DFT results

Formula  Symmetry  Method  Average phonon wavenumber [cm-1]  First-moment Debye temperature [K]  Largest frequency gap in the phonon band structure [cm-1]  Phonon zero-point energy E$_{ZP}$ [meV per atom]  Specific heat at constant volume at 298 K [kJ/(kg K)]
Sr2AuN  Cmcm  r2SCAN meta-GGA  154  295  51  28.6  0.242